Simulation summary

Calculations on CaGeF6 (R-3) with r2SCAN yield a vibrational free energy at 50 K of 57 meV per atom, a vibrational free energy at 100 K of 54 meV per atom, a vibrational free energy at 200 K of 42 meV per atom, a vibrational free energy at 298 K of 21 meV per atom, a vibrational free energy at 600 K of -79 meV per atom and a vibrational free energy at 1000 K of -269 meV per atom.